First-principles data

With GGA-PBEsol, we obtain for Rb2TiCl4Br2 [I4/mmm] (+2.4% biaxial strain in the (001) plane, other dimensions held) a calculated min. direct gap of 1.775 eV.
With r2SCAN+rVV10, we obtain for TlCuSbSe3 [No. 11] an interband contribution to ε2 at 3 eV of 16 and an interband contribution to ε2 at 5 eV of 7.8.